formula, space group, functional, remark, result
Gd2IrO5, "P4/ncc, No. 130", r2SCAN, -, volume of the conventional unit cell (32 atoms) 412.5 Å³; volume per atom 12.89 Å³
AuCu4In, "Cmmm, No. 65", r2SCAN+rVV10, -, volume of the conventional unit cell 165.3 Å³; number of formula units Z 2
bcc Ta, -, r2SCAN, -, volume of the conventional unit cell (2 atoms) 36.10 Å³
SrSiS3, "Pm-3m, No. 221", LDA, -, volume of the conventional unit cell (5 atoms) 97.72 Å³
NbVMoO8, "Cm, No. 8", PET-OMat-S (machine-learned potential), -, volume of the conventional unit cell 309.2 Å³; number of formula units Z 2; volume per atom 14.06 Å³
Mn3CdTe4, "P-43m, No. 215", HSE06, not the ground state, volume of the conventional unit cell (8 atoms) 268.0 Å³
VMn2Zn, P4/mmm, PBEsol, doubtful, volume of the conventional unit cell 48.05 Å³; number of atoms in the cell 4; volume per atom 12.01 Å³
Ac3AgS2, Cmcm, r2SCAN+rVV10, -, volume of the conventional unit cell 707.8 Å³; number of atoms in the cell 24
Ti4RhAu3, "I4/mmm, No. 139", r2SCAN, -, volume of the conventional unit cell (16 atoms) 256.2 Å³
HfCrAs, P-62m, r2SCAN, -, volume of the conventional unit cell (Z = 3) 146.8 Å³
Zn2GaPN4, "Pmn2_1, No. 31", r2SCAN, -, volume of the conventional unit cell 169.8 Å³; number of atoms in the cell 16; volume per atom 10.61 Å³
HfSn3Se8, "Pmmm, No. 47", PBEsol, -, volume of the conventional unit cell 302.7 Å³; number of formula units Z 1; volume per atom 25.23 Å³